According to r²SCAN, trigonal BaSrAu2Ga2 in No. 164 has a Ba 5p electron count per atom (filled states) of 6.0, a band center ε_5p − EF of occupied Ba states of -13.83 eV, an Au 5d electron count per atom (filled states) of 9.7, a band center ε_5d − EF of occupied Au states of -4.76 eV, a Ga 4s electron count per atom (filled states) of 1.6 and a band center ε_4s − EF of occupied Ga states of -6.12 eV.
At the r²SCAN level, rhombohedral AgAl in No. 166 shows an Ag 4d electron count per atom (filled states) of 9.8, a band center ε_4d − EF of occupied Ag states of -5.29 eV, an Al 3p electron count per atom (filled states) of 2.2 and a band center ε_3p − EF of occupied Al states of -4.23 eV.
At the r²SCAN level, ScTiNi2Sn2 in R3m shows a Sc 3d electron count per atom (filled states) of 1.8, a band center ε_3d − EF of occupied Sc states of -1.68 eV, a Ti 3d electron count per atom (filled states) of 2.8, a band center ε_3d − EF of occupied Ti states of -1.41 eV, a Ni 3d electron count per atom (filled states) of 8.9 and a band center ε_3d − EF of occupied Ni states of -1.82 eV.
At the r²SCAN level, tetragonal Cu2PdAlSe4 in No. 121 shows a Cu 3d electron count per atom (filled states) of 9.6, a band center ε_3d − EF of occupied Cu states of -2.41 eV, a Pd 4d electron count per atom (filled states) of 9.0, a band center ε_4d − EF of occupied Pd states of -2.54 eV, an Al 3p electron count per atom (filled states) of 1.7 and a Se 4p electron count per atom (filled states) of 4.6.
At the r2SCAN+rVV10 level, orthorhombic K2NaSnCl5 in No. 36 shows a K 3p electron count per atom (filled states) of 6.0, a mean energy of the filled potassium 3p states measured from the valence band edge of -12.52 eV, a Sn 5s electron count per atom (filled states) of 1.9, a mean energy of the filled tin 5s states measured from the valence band edge of -4.71 eV, a Sn 5p electron count per atom (filled states) of 1.4 and a Cl 3p electron count per atom (filled states) of 5.6.
According to r2SCAN+rVV10, rhombohedral CsK2Au3P2 in No. 166 has a Cs 5p electron count per atom (filled states) of 6.0, a mean energy of the filled cesium 5p states measured from the valence band edge of -9.25 eV, a K 3p electron count per atom (filled states) of 6.0, a mean energy of the filled potassium 3p states measured from the valence band edge of -14.53 eV, an Au 5d electron count per atom (filled states) of 9.7 and a mean energy of the filled gold 5d states measured from the valence band edge of -3.80 eV.
According to r²SCAN, rhombohedral KLi2Au2As2 in No. 166 has an As 4p electron count per atom (filled states) of 4.2 and a band center ε_4p − EF of occupied As states of -2.42 eV.
At the r²SCAN level, monoclinic Na4ScSbO6 in No. 5 shows a Sc 3d electron count per atom (filled states) of 1.2, a mean energy of the filled scandium 3d states measured from the valence band edge of -1.86 eV, a Sb 5s electron count per atom (filled states) of 0.7, a mean energy of the filled antimony 5s states measured from the valence band edge of -6.83 eV, a Sb 5p electron count per atom (filled states) of 1.1 and a mean energy of the filled antimony 5p states measured from the valence band edge of -3.62 eV.
At the r2SCAN+rVV10 level, monoclinic Cs6H5I in No. 12 shows a Cs 5p electron count per atom (filled states) of 6.0, a mean energy of the filled cesium 5p states measured from the valence band edge of -8.29 eV, a H 1s electron count per atom (filled states) of 1.6, a mean energy of the filled hydrogen 1s states measured from the valence band edge of -0.35 eV, an I 5p electron count per atom (filled states) of 5.7 and a mean energy of the filled iodine 5p states measured from the valence band edge of -2.02 eV.
At the r²SCAN level, orthorhombic Pd2Cu3Ga8 in No. 65 shows a Ga 4p electron count per atom (filled states) of 2.1 and a band center ε_4p − EF of occupied Ga states of -3.93 eV.
At the r²SCAN level, Sr3Pd7Zn2 in R-3m shows a Pd 4d electron count per atom (filled states) of 9.6, a band center ε_4d − EF of occupied Pd states of -2.77 eV, a Zn 3d electron count per atom (filled states) of 10 and a band center ε_3d − EF of occupied Zn states of -7.35 eV.
According to r²SCAN, tetragonal BaPtGe3 in No. 107 has a Ge 4p electron count per atom (filled states) of 2.9 and a band center ε_4p − EF of occupied Ge states of -3.31 eV.
According to r²SCAN, hexagonal RbCd(CO3)F in No. 187 has a Rb 4p electron count per atom (filled states) of 6.0, a mean energy of the filled rubidium 4p states measured from the valence band edge of -8.50 eV, a Cd 4d electron count per atom (filled states) of 10, a mean energy of the filled cadmium 4d states measured from the valence band edge of -6.82 eV, a C 2p electron count per atom (filled states) of 1.4 and a mean energy of the filled carbon 2p states measured from the valence band edge of -5.59 eV.
At the r²SCAN level, orthorhombic BiGa2SbO8 in No. 65 shows a Bi 6s electron count per atom (filled states) of 1.0, a mean energy of the filled bismuth 6s states measured from the valence band edge of -9.40 eV, a Bi 6p electron count per atom (filled states) of 1.1, a mean energy of the filled bismuth 6p states measured from the valence band edge of -4.52 eV, a Ga 4s electron count per atom (filled states) of 0.5 and a mean energy of the filled gallium 4s states measured from the valence band edge of -6.04 eV.
According to r²SCAN, monoclinic CaMg3Ga in No. 11 has a Ga 4s electron count per atom (filled states) of 1.7, a band center ε_4s − EF of occupied Ga states of -6.29 eV, a Ga 4p electron count per atom (filled states) of 3.9 and a band center ε_4p − EF of occupied Ga states of -2.04 eV.
At the r²SCAN level, trigonal La3InAl2 in No. 164 shows an In 5p electron count per atom (filled states) of 1.9, a band center ε_5p − EF of occupied In states of -1.53 eV, an Al 3p electron count per atom (filled states) of 1.9 and a band center ε_3p − EF of occupied Al states of -1.46 eV.
According to r²SCAN, Cu2FeSiSe4 in I-42m has a Cu 3d electron count per atom (filled states) of 9.8, a mean energy of the filled copper 3d states measured from the valence band edge of -1.88 eV, a Fe 3d electron count per atom (filled states) of 6.4, a mean energy of the filled iron 3d states measured from the valence band edge of -2.95 eV, a Si 3p electron count per atom (filled states) of 2.3 and a Se 4p electron count per atom (filled states) of 4.7.
At the r²SCAN level, monoclinic RbLaP4O12 in No. 4 shows a Rb 4p electron count per atom (filled states) of 6.0, a mean energy of the filled rubidium 4p states measured from the valence band edge of -7.96 eV, a La 5d electron count per atom (filled states) of 1.0, a mean energy of the filled lanthanum 5d states measured from the valence band edge of -3.52 eV, a La 4f electron count per atom (filled states) of 0.2 and a mean energy of the filled lanthanum 4f states measured from the valence band edge of -2.24 eV.
At the r²SCAN level, tetragonal LaCu2Al9 in No. 141 shows a La 5d electron count per atom (filled states) of 2.3, a band center ε_5d − EF of occupied La states of -2.69 eV, a La 4f electron count per atom (filled states) of 0.2, a band center ε_4f − EF of occupied La states of -1.19 eV, a Cu 3d electron count per atom (filled states) of 9.7 and a band center ε_3d − EF of occupied Cu states of -4.30 eV.
At the r²SCAN level, orthorhombic MoRh2Pt in No. 40 shows a Mo 4d electron count per atom (filled states) of 5.1, a band center ε_4d − EF of occupied Mo states of -3.46 eV, a Rh 4d electron count per atom (filled states) of 8.2, a band center ε_4d − EF of occupied Rh states of -3.29 eV, a Pt 5d electron count per atom (filled states) of 8.8 and a band center ε_5d − EF of occupied Pt states of -4.42 eV.
At the r2SCAN+rVV10 level, monoclinic Rb2Ce2MgS6 in No. 12 shows a Rb 4p electron count per atom (filled states) of 6.0, a mean energy of the filled rubidium 4p states measured from the valence band edge of -9.72 eV, a Ce 5d electron count per atom (filled states) of 2.1, a Ce 4f electron count per atom (filled states) of 1.0, a mean energy of the filled cerium 4f states measured from the valence band edge of -0.36 eV and a S 3p electron count per atom (filled states) of 4.8.
According to r²SCAN, trigonal Sc3AgAu2 in No. 164 has a Sc 3d electron count per atom (filled states) of 1.9, a band center ε_3d − EF of occupied Sc states of -2.23 eV, an Ag 4d electron count per atom (filled states) of 9.7, a band center ε_4d − EF of occupied Ag states of -5.39 eV, an Au 5d electron count per atom (filled states) of 9.6 and a band center ε_5d − EF of occupied Au states of -5.22 eV.
At the r2SCAN+rVV10 level, orthorhombic PbIn2GaBr5 in No. 36 shows a Pb 6s electron count per atom (filled states) of 1.9, a mean energy of the filled lead 6s states measured from the valence band edge of -7.54 eV, a Pb 6p electron count per atom (filled states) of 1.4, an In 5s electron count per atom (filled states) of 1.8, a mean energy of the filled indium 5s states measured from the valence band edge of -2.72 eV and an In 5p electron count per atom (filled states) of 1.0.
At the r2SCAN+rVV10 level, borcarite Ca4Mg[B4O6(OH)6](CO3)2 shows a H 1s electron count per atom (filled states) of 0.4, a mean energy of the filled hydrogen 1s states measured from the valence band edge of -6.42 eV, a B 2p electron count per atom (filled states) of 1.0, a mean energy of the filled boron 2p states measured from the valence band edge of -5.32 eV, a C 2p electron count per atom (filled states) of 1.3 and a mean energy of the filled carbon 2p states measured from the valence band edge of -5.69 eV.
According to r²SCAN, Mo2IrB2 in P4/mbm has a Mo 4d electron count per atom (filled states) of 5.1, a band center ε_4d − EF of occupied Mo states of -3.42 eV, an Ir 5d electron count per atom (filled states) of 7.7, a band center ε_5d − EF of occupied Ir states of -4.26 eV, a B 2p electron count per atom (filled states) of 2.5 and a band center ε_2p − EF of occupied B states of -4.89 eV.
At the r²SCAN level, tetragonal Hf2Ni2Ag in No. 127 shows a Hf 5d electron count per atom (filled states) of 3.2, a band center ε_5d − EF of occupied Hf states of -2.56 eV, a Ni 3d electron count per atom (filled states) of 8.8, a band center ε_3d − EF of occupied Ni states of -2.38 eV, an Ag 4d electron count per atom (filled states) of 9.7 and a band center ε_4d − EF of occupied Ag states of -5.35 eV.
According to r2SCAN+rVV10, orthorhombic RbPbPaS4 in No. 74 has a Pa 5f electron count per atom (filled states) of 1.7, a mean energy of the filled protactinium 5f states measured from the valence band edge of -1.47 eV, a S 3p electron count per atom (filled states) of 4.5 and a mean energy of the filled sulfur 3p states measured from the valence band edge of -2.02 eV.
At the r2SCAN+rVV10 level, C12H28O4P2S4 in P-1 shows an O 2p electron count per atom (filled states) of 4.6, a mean energy of the filled oxygen 2p states measured from the valence band edge of -4.65 eV, a S 3p electron count per atom (filled states) of 4.4 and a mean energy of the filled sulfur 3p states measured from the valence band edge of -1.98 eV.
At the r2SCAN+U level, tetragonal CuGa2O4 in No. 141 shows a Cu 3d electron count per atom (filled states) of 9.1, a mean energy of the filled copper 3d states measured from the valence band edge of -3.36 eV, a Ga 4s electron count per atom (filled states) of 0.5, a mean energy of the filled gallium 4s states measured from the valence band edge of -5.72 eV, a Ga 4p electron count per atom (filled states) of 0.7 and a mean energy of the filled gallium 4p states measured from the valence band edge of -3.71 eV.
At the r²SCAN level, SrRu2Al9 in P6/mmm shows a Ru 4d electron count per atom (filled states) of 7.8, a band center ε_4d − EF of occupied Ru states of -2.73 eV, an Al 3p electron count per atom (filled states) of 2.1 and a band center ε_3p − EF of occupied Al states of -3.12 eV.
According to r2SCAN+rVV10, tetragonal AgCu2SbTe4 in No. 121 has a Sb 5p electron count per atom (filled states) of 2.9, a Te 5s electron count per atom (filled states) of 1.8, a band center ε_5s − EF of occupied Te states of -11.75 eV, a Te 5p electron count per atom (filled states) of 4.5 and a band center ε_5p − EF of occupied Te states of -3.30 eV.
At the r²SCAN level, triclinic BaV10S16 in No. 2 shows a Ba 5p electron count per atom (filled states) of 6.0, a band center ε_5p − EF of occupied Ba states of -13.42 eV, a V 3d electron count per atom (filled states) of 3.7, a band center ε_3d − EF of occupied V states of -2.24 eV, a S 3p electron count per atom (filled states) of 4.7 and a band center ε_3p − EF of occupied S states of -3.66 eV.